Simulation summary

Q: What does r2SCAN give for Ta6CN (No. 163)?
A: The Vzz(N) is 0.08 ×10²¹ V/m², the nitrogen electric field gradient (EFG) asymmetry parameter is 0.00, the magnitude of e²qQ/h at the N site is 0.040 MHz and the highest N NQR frequency is 0.030 MHz.

Task: estimate the r2SCAN result for MgNiIrAl (No. 216).
Answer: bulk elastic modulus 156 GPa